Computed values

1. InSnSb [R3m, rhombohedral]: r2SCAN+rVV10 E_hull 132 meV/atom, E_coh per atom 2.97 eV per atom, electronic density of states at the Fermi level N(EF) 0.40 per eV per atom, γ_bare 2.85 mJ/(mol K²), density ρ 6.76 g/cm^3, E_form (SOC) 0.001 eV per atom
2. Sr2LaSe3 [P-3m1]: r2SCAN+rVV10 E_hull 34 meV/atom, E_coh per atom 5.02 eV per atom, electronic density of states at the Fermi level N(EF) 0.29 per eV per atom, γ_bare 4.08 mJ/(mol K²), density ρ 5.19 g/cm^3
3. NiWSb₂ [P6₃/mmc, hexagonal]: PBEsol+DMFT Sommerfeld coefficient γ 4.096 mJ/(mol K²)
4. Mn₂₂CoC₆ [Fm3̄m, cubic]: r2SCAN E_hull 99 meV/atom, E_coh per atom 4.18 eV per atom, electronic density of states at the Fermi level N(EF) 0.52 per eV per atom, γ_bare 35.4 mJ/(mol K²), density ρ 7.26 g/cm^3
5. NbMoSe₃Te [P3m1, trigonal]: PBEsol+DMFT Sommerfeld coefficient γ 13.374 mJ/(mol K²)
6. PtPdGe4 [P4/mmm]: PBEsol+DMFT Sommerfeld coefficient γ 5.382 mJ/(mol K²)
7. AgNi₄S₈ [F4̄3m, cubic]: r2SCAN E_hull 96 meV/atom, E_coh per atom 3.78 eV per atom, electronic density of states at the Fermi level N(EF) 0.41 per eV per atom, γ_bare 12.6 mJ/(mol K²), density ρ 4.41 g/cm^3
8. La₂Rh [Pnnm, orthorhombic]: r2SCAN, harmonic, at constant volume harmonic vibrational heat capacity at 298 K calculated with r2SCAN 73.8 J/(mol K)
9. Rb₂MnCrS₄ [Fddd, orthorhombic]: r2SCAN+rVV10 heat capacity at constant volume (50 K) 74.4 J/(mol K), heat capacity at constant volume (100 K) 122.4 J/(mol K), heat capacity at constant volume (200 K) 166.4 J/(mol K), heat capacity at constant volume (298 K) 182.4 J/(mol K), heat capacity at constant volume (600 K) 194.4 J/(mol K), heat capacity at constant volume (1000 K) 197.6 J/(mol K)
10. MgAg₁₄Sn [P4/mmm, tetragonal]: r2SCAN E_hull 13 meV/atom, E_coh per atom 2.84 eV per atom, electronic density of states at the Fermi level N(EF) 0.23 per eV per atom, γ_bare 8.8 mJ/(mol K²), density ρ 9.70 g/cm^3, E_form (SOC) -0.019 eV per atom
11. Li₅YS₄ [Immm, orthorhombic]: harmonic phonons in HSE06 (as a correction to r2SCAN's) vibrational contribution to the entropy at T = 298 K at the HSE06 level 236 J/(mol K), heat capacity at 298 K in the harmonic approximation (HSE06) 217 J/(mol K), high-to-low edge ratio of the lowest-lying vibrational band gap with the HSE06 hybrid functional (1 for a gapless spectrum) 1, HSE06 highest zone-center phonon frequency without the non-analytical correction 424 cm-1, HSE06 most negative phonon frequency (0 if no imaginary modes) 0 cm-1, lowest HSE06 optical phonon frequency at Γ (negative if imaginary) 120 cm-1
12. Y₃Mg₄ [I4/mmm, tetragonal]: r2SCAN E_hull 59 meV/atom, E_coh per atom 2.79 eV per atom, electronic density of states at the Fermi level N(EF) 0.78 per eV per atom, γ_bare 12.81 mJ/(mol K²), density ρ 3.17 g/cm^3
13. Mg₂Ni₃O₈ [C2/m, monoclinic]: r2SCAN+U, harmonic phonon entropy at 298 K calculated with r²SCAN+U 172 J/(mol K), minimum phonon frequency over cell-doubling q-points calculated with r2SCAN+U (negative values indicate imaginary modes) 44 cm-1, r2SCAN+U top-to-bottom frequency ratio of the first phonon gap (1 if gapless) 1, highest Γ-point phonon frequency without LO-TO splitting (r2SCAN+U) 698 cm-1, wavenumber of the largest imaginary mode at the r²SCAN+U level (written as negative, 0 if absent) 0 cm-1, lowest optical phonon frequency at Γ from r2SCAN+U (negative if imaginary) 244 cm-1
14. NiAgGa₄ [P4/mmm, tetragonal]: PBEsol+DMFT Sommerfeld coefficient γ 5.232 mJ/(mol K²)
15. LaRuFeSi₂ [I4̄m2, tetragonal]: PBEsol+DMFT Sommerfeld coefficient γ 8.575 mJ/(mol K²)
16. RhPd₄Zn₅ [P4/mmm, tetragonal], +1% uniaxial deformation along [001]: PBEsol+DMFT Sommerfeld coefficient γ 6.67 mJ/(mol K²)
17. tetragonal Fe2B [I4/mcm]: PBEsol+DMFT Sommerfeld coefficient γ 43.65 mJ/(mol K²) [experiment: Sommerfeld coefficient 10.641 mJ/(mol K²)]
18. ScPtAl [P6̄2m, hexagonal]: r2SCAN, harmonic, at constant volume harmonic vibrational heat capacity at 298 K calculated with r2SCAN 69.6 J/(mol K)
19. TmPdAl [Pnma]: r2SCAN E_hull 0.0 meV/atom, electronic density of states at the Fermi level N(EF) 0.39 per eV per atom, γ_bare 2.76 mJ/(mol K²), density ρ 8.78 g/cm^3
20. YNiSb2 [P4/nmm]: r2SCAN E_hull 73 meV/atom, E_coh per atom 4.22 eV per atom, electronic density of states at the Fermi level N(EF) 0.54 per eV per atom, γ_bare 5.12 mJ/(mol K²), density ρ 7.29 g/cm^3, E_form (SOC) -0.753 eV per atom
21. Ni3PdO4 [Fmmm]: PET-OMAD-S (machine-learned potential) αV/3 (300 K) 5.300 ppm/K, mean Gruneisen parameter ⟨γ⟩ (300 K) 0.938, CP(T = 300 K) 148.72 J/(mol K), entropy (298.15 K) 139.04 J/(mol K)
22. Pd₅Al in which Zn and Sb respectively replace 8 of 20 Pd and 1 of 4 Al atoms: r2SCAN (remark: it fails the test of stability) (V_compound − V_elements)/V_elements -6.47 %, enthalpy of formation from the elements -0.595 eV/atom, energy relative to competing phases 0.077 eV/atom
23. Ni₅CuIn₂ [R3̄m, rhombohedral]: PBEsol+DMFT Sommerfeld coefficient γ 20.160 mJ/(mol K²)
24. Y₁₂Co₆Pb [Im3̄, cubic]: r2SCAN E_hull 13 meV/atom, E_coh per atom 4.42 eV per atom, electronic density of states at the Fermi level N(EF) 0.51 per eV per atom, γ_bare 23.0 mJ/(mol K²), density ρ 5.84 g/cm^3, E_form (SOC) -0.179 eV per atom
25. MgRuZn3 [P2/m]: r2SCAN E_hull 117 meV/atom, E_coh per atom 2.58 eV per atom, electronic density of states at the Fermi level N(EF) 0.41 per eV per atom, γ_bare 4.85 mJ/(mol K²), density ρ 7.35 g/cm^3
26. ScWN3 [P21/m]: r2SCAN heat capacity at constant volume (50 K) 11.5 J/(mol K), heat capacity at constant volume (100 K) 34.5 J/(mol K), heat capacity at constant volume (200 K) 69.5 J/(mol K), heat capacity at constant volume (298 K) 89.0 J/(mol K), heat capacity at constant volume (600 K) 112.5 J/(mol K), heat capacity at constant volume (1000 K) 120.0 J/(mol K)
27. Ba₂CaMgAl₂F₁₄ [C2/c, monoclinic]: r2SCAN heat capacity at constant volume (50 K) 74 J/(mol K), heat capacity at constant volume (100 K) 188 J/(mol K), heat capacity at constant volume (200 K) 338 J/(mol K), heat capacity at constant volume (298 K) 408 J/(mol K), heat capacity at constant volume (600 K) 472 J/(mol K), heat capacity at constant volume (1000 K) 488 J/(mol K)
28. Hf₃Zn [Pm3̄m, cubic]: r2SCAN E_hull 88 meV/atom, E_coh per atom 5.20 eV per atom, electronic density of states at the Fermi level N(EF) 0.57 per eV per atom, γ_bare 5.40 mJ/(mol K²), density ρ 12.64 g/cm^3, E_form (SOC) -0.057 eV per atom
29. Y₂Ni₃CuSn₄ [P4̄m2, tetragonal]: r2SCAN E_hull 28 meV/atom, E_coh per atom 4.39 eV per atom, electronic density of states at the Fermi level N(EF) 0.41 per eV per atom, γ_bare 9.6 mJ/(mol K²), density ρ 7.68 g/cm^3, E_form (SOC) -0.481 eV per atom
30. YAu6Si2 [P4/mmm]: r2SCAN E_hull 10 meV/atom, E_coh per atom 4.14 eV per atom, electronic density of states at the Fermi level N(EF) 0.31 per eV per atom, γ_bare 6.66 mJ/(mol K²), density ρ 13.57 g/cm^3, E_form (SOC) -0.370 eV per atom
31. Mn2FeCo [R3m]: PBEsol+DMFT Sommerfeld coefficient γ 24.776 mJ/(mol K²)
32. Ba₂RhPt₃Bi₄ [P4̄m2, tetragonal]: r2SCAN+rVV10 E_hull 22 meV/atom, E_coh per atom 4.51 eV per atom, electronic density of states at the Fermi level N(EF) 0.60 per eV per atom, γ_bare 14.3 mJ/(mol K²), density ρ 11.59 g/cm^3, E_form (SOC) -0.555 eV per atom